First-principles data

- RbAtF2 in R-3m: r2SCAN mean atomic volume 29.8 Å³ per atom
- defect chalcopyrite HgGa2Te4 in I-4: r²SCAN+rVV10 and r²SCAN C16 0.0 GPa
- C11H16ClN5O2 in Cc, monoclinic: r²SCAN+rVV10 carbon 2p occupation number per atom 2.6, barycentre of the filled part of the C 2p band referenced to the valence band edge E_v -5.78 eV, hydrogen 1s occupation number per atom 0.7, barycentre of the filled part of the H 1s band referenced to the valence band edge E_v -5.51 eV, oxygen 2p occupation number per atom 4.4, barycentre of the filled part of the O 2p band referenced to the valence band edge E_v -3.90 eV
- Ga4Rh2LaCa in Amm2, orthorhombic: r2SCAN La quadrupolar coupling constant C_Q (absolute value) 30.3 MHz, highest nuclear quadrupole resonance frequency of lanthanum 6.38 MHz
- Rb3AcAs2O8 in P-3m1, trigonal: r²SCAN + spin-orbit coupling valence-band spin splitting 0.00 meV, coefficient α of the SOC-induced valence-band spin splitting 0.00 eV Å, spin splitting of the conduction band 0.00 meV, spin-splitting coefficient α for conduction electrons 0.00 eV Å
- RbCsGeBr4 in I4mm, tetragonal, -1% (110) biaxial strain: PBEsol strain energy 0.693 meV/atom, mean in-plane stress (negative in compression) -0.309 GPa
- RhGaSr3O6 in R-3c, rhombohedral: r²SCAN shifted to the HSE06 gap direct optical absorption onset E_onset at 1 μm⁻¹ 4.19 eV, calculated onset–gap separation (E_onset − E_gap) 0.27 eV, direct optical absorption onset E_onset at 10 μm⁻¹ 4.52 eV, direct absorption coefficient at 589 nm 0.00 per μm, photovoltaic efficiency limit of a 0.5 μm film from direct optical transitions 0.0 %
- ScNb3S6 in P6322: r2SCAN B/G 1.46, longitudinal sound velocity v_L 6.30 km s⁻¹, transverse sound velocity 3.77 km s⁻¹, mean sound speed 4.17 km s⁻¹, θ_Debye 465 K, lower limit of lattice thermal conductivity 1.1 W m⁻¹ K⁻¹